Q: What does DFT-PBEsol give for L12 Ni3Ge (remark: doubtful)?
A: The room-temperature resistivity is 37 uOhm cm.